crystal; symmetry; functional; remark; ω_max(Γ) [cm-1]
LaLiGe; P6_3mc; PBEsol; without LO-TO splitting; 403